A self-trapped electron in rhombohedral Sb2Te3 (R-3m) was studied in r²SCAN+rVV10 (remark: no self-trapped carrier was found), where its self-trapping energy equals 0.00 eV.
Within DFT-HSE06, Gd2CrSbO7 (Imma) is found to have a theoretical band-gap energy of 3.34 eV.
Within DFT-r2SCAN, LaZrCo (No. 129) is found to have a position of the reflectivity dip of 530 nm and a reflectivity at the bottom of the spectral dip of 51 %.
Ti3AlN (No. 221) was studied in DFT-r2SCAN, where its bulk elastic modulus equals 174 GPa.
Within r²SCAN+SOC, La2OTe2 (Ibam) (remark: The undoped crystal's own electrons and holes change the coefficient by 10 μV/K or more up to 10¹⁸ per cm³ at 600 K and up to 10¹⁹ at 900 K, and the second set's often at heavier doping and lower temperature too. Those values, of which some even have their sign reversed, hang on the gap, and on giving electrons and holes the same relaxation time. r2SCAN usually makes a gap too narrow. HSE06 gives these bands a gap of 0.59 eV) is found to have an intrinsic σ/τ at 300 K of 0.00066 ×10¹⁸ per Ω m s, an intrinsic σ/τ at 600 K of 0.071 ×10¹⁸ per Ω m s and an intrinsic σ/τ at 900 K of 0.43 ×10¹⁸ per Ω m s.
Within DFT-r2SCAN, NaBeAs (P63/mmc) is found to have an E_form of -0.53 eV/atom.
Within r²SCAN+rVV10, Nb2PTe2 (R-3m) is found to have a ρλ along the worst axis of 170 ×10⁻¹⁶ Ω m².
In5Se (No. 123) was studied in DFT-r2SCAN, where its CIELAB lightness equals 91, its CIELAB a* equals 1, its b* value equals 1 and its chroma in the CIE L*a*b* colour space equals 1.
V3Te2Br4 (No. 164) was studied in r²SCAN+rVV10, where its net spin moment equals 0.00 μB/atom.
F-43m TaRuSb(110) on Pnma YF3(010) was studied in r²SCAN+rVV10, where its work of interfacial separation equals 0.98 J m-2, its shortest nearest-neighbor distance across the interface equals 2.07 angstrom and its interface dipole potential equals 0.36 eV.
Within DFT-r2SCAN, CsV2O4(IO3)3 (No. 46) is found to have a nearest-neighbour V–O distance of 1.61 angstrom, a nearest-neighbour I–O distance of 1.79 angstrom and a nearest-neighbour Cs–O distance of 3.00 angstrom.
Within r²SCAN+U, Ti3O5F (No. 2) (remark: without LO-TO splitting) is found to have a highest Γ-point phonon frequency of 795 cm⁻¹.
Within DFT-r2SCAN, Co3IrGa4 (No. 139) is found to have a plasma frequency of 4.63 eV, an RMS Fermi velocity of 6.13 ×10⁵ m/s, a ρ_0 × λ of 15.3 ×10⁻¹⁶ Ω m², a lowest free-carrier plasma energy of 3.84 eV, a maximum plasma frequency of 4.98 eV and a ρ × λ (best axis) of 13.0 ×10⁻¹⁶ Ω m².
Within r²SCAN+rVV10, Ag2HgGeSeS3 (Pmn21) is found to have a volume per atom of 23.4 Å^3/atom.
Within DFT-r2SCAN, BaAg2Zn (No. 166) is found to have an average Bader charge of Ba of 1.24 e, an average Bader charge of Ag of -0.62 e and an average Bader charge of Zn of 0.00 e.
Within DFT-HSE06, Zn substituting for Si (site 3 of 3) in Ca2RhPt3Si4 (C222) (1 in 12) is found to have a ΔE_sub of 0.91 eV.
Within r²SCAN+rVV10, CdIn2Te2Se2 (P1) is found to have a nearest-neighbour In–Se distance of 2.61 angstrom, a nearest-neighbour Cd–Se distance of 2.66 angstrom and a nearest-neighbour In–Te distance of 2.79 angstrom.
Within PET-OMAD-S+D3(BJ) (machine-learned potential), ZnIn2SnN4 (No. 82) is found to have a volume per atom of 14.2 Å^3/atom.
Ba6S5 (No. 12) was studied in r²SCAN+rVV10, where its DOS at E_F equals 0.37 per eV per atom.
A Va_{Sn} center in Ag2CdSnSeS3 (No. 8) was studied in r²SCAN+rVV10 with HSE06 band edges, where its trap level E_t − E_v (+1/+2) equals 0.44 eV, its trap depth E_c − E_t (+1/+2) equals 0.68 eV, its trap level E_t − E_v (0/+1) equals 0.79 eV and its donor ionization energy (0/+1) equals 0.33 eV.
IrPt2Cu (No. 65) was studied in DFT-r2SCAN, where its electric field gradient V_zz at Cu equals -1.42 ×10²¹ V/m², its EFG asymmetry (Cu) equals 0.02, its Cu quadrupolar coupling magnitude equals 7.58 MHz and its position of the highest-frequency peak in the copper NQR spectrum equals 3.79 MHz.
Nb10MnRe (No. 139) was studied in DFT-HSE06, where its minimum optical phonon frequency ω_min at the Γ point (imaginary modes negative) equals 78.16 cm⁻¹.
Within DFT-r2SCAN, IrSi deposited on GaN(10-10) is found to have a γ_int of 1.55 J m-2.
Within DFT-HSE06, BaZnB2O5 (No. 5) is found to have a theoretical band-gap energy of 5.46 eV.